Q: What does r²SCAN give for the random-alloy phase of LaRh1−xPtx (x = 0.267) (Cmcm)?
A: The mean separation between nearest-neighbor lanthanum and rhodium atoms is 3.06 Å, the mean separation between nearest-neighbor lanthanum and platinum atoms is 3.10 Å, the mean separation between nearest-neighbor rhodium atoms is 2.96 Å, the mean separation between nearest-neighbor rhodium and platinum atoms is 2.94 Å and the mean separation between nearest-neighbor platinum atoms is 2.94 Å.

Q: What does r²SCAN give for Hf2CP (P6_3/mmc)?
A: The absorption cross section per unit volume of a small sphere in water from 400 to 700 nm is 12 μm²/μm³ and the absorption cross section per unit volume of a small sphere in water from 700 to 1350 nm is 8.4 μm²/μm³.

Q: What does MS-PBEl give for Zr2MnIr2CuAl2 (Fmm2) (remark: doubtful: it includes the strain energy of another functional's geometry)?
A: The total energy with respect to the P-4m2 configuration with 100% unlike-atom pairs is 50.93 meV per atom.

Task: estimate the r²SCAN result for In2V2O7 (C2/m).
Answer: ΔG(*OH) 0.06 eV, O₂ evolution overvoltage 1.92 V, reaction Gibbs energy ΔG of the OH-to-O step 0.63 eV and absolute deviation of ΔG_O − ΔG_OH from 1.6 eV 0.97 eV

Task: estimate the r2SCAN+U result for the (010) surface of SrV2O5 (Pmmn) (ending in O over V, O and SrO, from the bulk band edges).
Answer: valence band maximum below the vacuum level 5.25 eV

Task: estimate the r²SCAN result for NiRuP6 (C2/m).
Answer: elastic stiffness constant C11 279 GPa, elastic stiffness constant C12 70.7 GPa, elastic stiffness constant C13 81.0 GPa, elastic stiffness constant C22 291 GPa, elastic stiffness constant C23 85.1 GPa and elastic stiffness constant C33 303 GPa

Q: What does r²SCAN give for CaCo2GeN (Cmcm)?
A: The abs(CQ) for Co is 57.6 MHz, the highest pure quadrupole resonance frequency of cobalt is 12.2 MHz, the electric field gradient Vzz at Ge is 5.46 ×10²¹ V/m², the asymmetry parameter η of the Ge EFG tensor is 0.13, the abs(CQ) for Ge is 25.9 MHz and the highest pure quadrupole resonance frequency of germanium is 4.31 MHz.

Q: What does HSE give for LaTaPt2Sn2 (Pmn2_1)?
A: The computed smallest direct band-gap energy Eg,dir is 1.06 eV, the computed band gap including spin-orbit coupling is 0.90 eV and the computed direct band gap with SOC is 1.08 eV.

Q: What does r2SCAN+rVV10 and r2SCAN give for ZnBeTe2 (Pmn21)?
A: The elastic stiffness constant C11 is 103 GPa, the elastic stiffness constant C12 is 21.4 GPa, the elastic stiffness constant C13 is 40.5 GPa, the elastic stiffness constant C22 is 109 GPa, the elastic stiffness constant C23 is 42.0 GPa and the elastic stiffness constant C33 is 86.5 GPa.

Q: What does r2SCAN with HSE06 band edges give for Ba on Sr's site in Sr3O(CO4) (I4/mcm) (site 4a at 0 0 0.25) (remark: further charges may be stable)?
A: The number of unpaired electrons in the 0 charge state is 0.00, the number of unpaired electrons in the -1 charge state is 1 and the number of unpaired electrons in the -2 charge state is 2.

Q: What does r2SCAN+rVV10 and r2SCAN give for Ba2MgHfS5 (Cmc2_1)?
A: The ⟨ħω_LO⟩ is 28 meV.

Task: estimate the r²SCAN result for La5Fe2Bi (Fmmm).
Answer: La 5d electron count per atom (filled states) 2.3, mean energy of the filled lanthanum 5d states measured from the Fermi level -1.53 eV, La 4f electron count per atom (filled states) 0.2, mean energy of the filled lanthanum 4f states measured from the Fermi level -1.09 eV, Fe 3d electron count per atom (filled states) 6.7 and mean energy of the filled iron 3d states measured from the Fermi level -2.41 eV

Q: What does r2SCAN+rVV10 give for Ho6MnBi2 (P-62m)?
A: The electric field gradient Vzz at Mn is 0.17 ×10²¹ V/m², the asymmetry parameter η of the Mn EFG tensor is 0.00, the abs(CQ) for Mn is 1.34 MHz, the highest pure quadrupole resonance frequency of manganese is 0.403 MHz, the electric field gradient Vzz at Bi is 1.56 ×10²¹ V/m² and the asymmetry parameter η of the Bi EFG tensor is 0.00.

Q: What does r²SCAN give for V4Mo3Cr (P4/mmm)?
A: The V 3d electron count per atom (filled states) is 3.9, the mean energy of the filled vanadium 3d states measured from the Fermi level is -1.61 eV, the Mo 4d electron count per atom (filled states) is 5.4, the mean energy of the filled molybdenum 4d states measured from the Fermi level is -2.18 eV, the Cr 3d electron count per atom (filled states) is 5.2 and the mean energy of the filled chromium 3d states measured from the Fermi level is -1.60 eV.

Task: estimate the r2SCAN+rVV10 result for Fr2TlAgI6 (Fm-3m).
Answer: reflectance (λ = 450 nm) 13 %, reflectance (λ = 550 nm) 11 %, reflectance (λ = 633 nm) 9 % and reflectance (λ = 650 nm) 9 %

Task: estimate the r²SCAN result for the In 3d level in CuAu-ordered In0.5Ga0.5P (reference: indium, in space group 139).
Answer: EB referred to the valence-band maximum (VBM) 443.81 eV, XPS chemical shift -0.09 eV, core-level binding energy shift due to initial-state effects -0.69 eV and relaxation contribution to the binding energy shift 0.60 eV

Task: estimate the r²SCAN result for SrRu2IrGa4 (R-3m).
Answer: average interband contribution to Im(ε) in the 800–2500 nm range 27

Q: What does GGA-PBEsol give for B3PAsSb (P3m1)?
A: The directionally averaged hole effective mass (harmonic mean) is 0.250 m₀, the Voigt–Reuss–Hill shear modulus is 114.9 GPa, the E_Hill is 267.2 GPa, the elastic constant C11 is 293.5 GPa and the elastic constant C12 is 54.75 GPa.

Task: estimate the GGA-PBEsol result for Fr2AuCl5 (P4/mmm).
Answer: min. optical phonon freq. at Γ (imag. as negative) 35.94 cm⁻¹

Task: estimate the HSE result for C8H16Au2N8Ni (C2/m).
Answer: computed smallest direct band-gap energy Eg,dir 2.74 eV and computed band gap including spin-orbit coupling 2.65 eV

Q: What does r²SCAN give for Ca2LaZn2 (Cmcm)?
A: The unscreened Drude plasma frequency ħω_p is 2.48 eV, the minimum Drude plasma frequency over polarization directions is 1.38 eV, the lowest plasmon energy ħω_pl is 11.07 eV, the negative of the ratio of the real to the imaginary part of the permittivity at 633 nm is 0.65, the opaque-surface solar absorptance α_sol is 36 % and the visible transmittance T_vis at a film thickness of 10 nm is 37 %.

Q: What does HSE06 + spin-orbit coupling give for holes in the valence band of BaZr4(PO4)6 (R-3) (remark: The holes are so heavy that they may hop rather than move in bands, which the calculation assumes)?
A: The thermoelectric power (TEP) at 300 K with doping of 1e+18 per cubic centimetre is 776 μV K⁻¹, the thermoelectric power (TEP) at 300 K with doping of 1e+19 per cubic centimetre is 578 μV K⁻¹, the thermoelectric power (TEP) at 300 K with doping of 1e+20 per cubic centimetre is 379 μV K⁻¹ and the thermoelectric power (TEP) at 300 K with doping of 1e+21 per cubic centimetre is 182 μV K⁻¹.

Task: estimate the r²SCAN result for Zr2NbCN2 (I4/mmm).
Answer: atomic volume 11.9 Å³/atom

Task: estimate the r2SCAN+rVV10 result for the (103) facet of AgZn2InTe4 (I-4).
Answer: surface energy γ 0.49 J m-2